DFT results

Bi1 Rb2 Sn1 in #57 was studied in r2SCAN+rVV10, where its electrons per atom (filled shells, Rb 4p) equals 6.0, its band centre from the Fermi level (filled shells, Rb 4p) equals -13.08 eV, its electrons per atom (filled shells, Sn 5s) equals 1.7, its band centre from the Fermi level (filled shells, Sn 5s) equals -7.08 eV, its electrons per atom (filled shells, Sn 5p) equals 2.7 and its band centre from the Fermi level (filled shells, Sn 5p) equals -2.54 eV.
BaCu5Si2 in Immm was studied in r²SCAN, where its electrons per atom (filled shells, Ba 5p) equals 6.0, its band centre from the Fermi level (filled shells, Ba 5p) equals -13.57 eV, its electrons per atom (filled shells, Cu 3d) equals 9.8, its band centre from the Fermi level (filled shells, Cu 3d) equals -3.25 eV, its electrons per atom (filled shells, Si 3p) equals 3.8 and its band centre from the Fermi level (filled shells, Si 3p) equals -3.36 eV.
Mg2CuAu4 in I4/mmm was studied in r²SCAN, where its electrons per atom (filled shells, Cu 3d) equals 9.8, its band centre from the Fermi level (filled shells, Cu 3d) equals -2.82 eV, its electrons per atom (filled shells, Au 5d) equals 9.8 and its band centre from the Fermi level (filled shells, Au 5d) equals -4.92 eV.
Within r2SCAN+rVV10, manganese bismuth telluride (Bi2MnTe4) in #166 is found to have an electrons per atom (filled shells, Bi 6s) of 2.0, a band centre from the valence band top (filled shells, Bi 6s) of -10.98 eV, an electrons per atom (filled shells, Bi 6p) of 2.6, an electrons per atom (filled shells, Mn 3d) of 5.4, a band centre from the valence band top (filled shells, Mn 3d) of -3.48 eV and an electrons per atom (filled shells, Te 5s) of 1.9.
Within r²SCAN, Mn1 Nd1 O1 P1 in #129 is found to have an electrons per atom (filled shells, Nd 5d) of 1.4, a band centre from the valence band top (filled shells, Nd 5d) of -4.06 eV, an electrons per atom (filled shells, Mn 3d) of 5.6, a band centre from the valence band top (filled shells, Mn 3d) of -2.91 eV, an electrons per atom (filled shells, P 3p) of 4.2 and a band centre from the valence band top (filled shells, P 3p) of -2.94 eV.
Within r2SCAN+U, Fe5 Nb1 O24 P6 in #1 is found to have an electrons per atom (filled shells, O 2p) of 5.1 and a band centre from the valence band top (filled shells, O 2p) of -4.20 eV.
Within r2SCAN+rVV10, C12H16Cl2N4Ni in #14 is found to have an electrons per atom (filled shells, N 2p) of 4.1, a band centre from the valence band top (filled shells, N 2p) of -6.37 eV, an electrons per atom (filled shells, H 1s) of 0.6, a band centre from the valence band top (filled shells, H 1s) of -7.14 eV, an electrons per atom (filled shells, Ni 3d) of 8.3 and a band centre from the valence band top (filled shells, Ni 3d) of -1.65 eV.
Within r²SCAN, Dy11 In6 Si4 in #139 is found to have an electrons per atom (filled shells, Si 3p) of 3.1 and a band centre from the Fermi level (filled shells, Si 3p) of -1.94 eV.
RhIrTaO6 in P42nm was studied in r²SCAN, where its electrons per atom (filled shells, Rh 4d) equals 7.2, its band centre from the Fermi level (filled shells, Rh 4d) equals -2.92 eV, its electrons per atom (filled shells, Ir 5d) equals 6.7, its band centre from the Fermi level (filled shells, Ir 5d) equals -3.53 eV, its electrons per atom (filled shells, Ta 5d) equals 2.3 and its band centre from the Fermi level (filled shells, Ta 5d) equals -5.64 eV.
Ga1 La1 Mg1 Y1 in #216 was studied in r²SCAN, where its electrons per atom (filled shells, La 5d) equals 2.7, its band centre from the Fermi level (filled shells, La 5d) equals -1.59 eV, its electrons per atom (filled shells, La 4f) equals 0.1, its band centre from the Fermi level (filled shells, La 4f) equals -0.87 eV, its electrons per atom (filled shells, Y 4d) equals 2.0 and its band centre from the Fermi level (filled shells, Y 4d) equals -1.37 eV.
Pd1 Se6 Ta2 in #12 was studied in r2SCAN+rVV10, where its electrons per atom (filled shells, Pd 4d) equals 9.0, its band centre from the Fermi level (filled shells, Pd 4d) equals -3.32 eV, its electrons per atom (filled shells, Ta 5d) equals 3.7, its electrons per atom (filled shells, Se 4p) equals 4.3 and its band centre from the Fermi level (filled shells, Se 4p) equals -3.37 eV.
Ba2 Ge1 Rh2 in #15 was studied in r²SCAN, where its electrons per atom (filled shells, Ba 5p) equals 5.9, its band centre from the Fermi level (filled shells, Ba 5p) equals -13.60 eV, its electrons per atom (filled shells, Rh 4d) equals 8.7, its band centre from the Fermi level (filled shells, Rh 4d) equals -1.85 eV, its electrons per atom (filled shells, Ge 4s) equals 1.6 and its band centre from the Fermi level (filled shells, Ge 4s) equals -8.70 eV.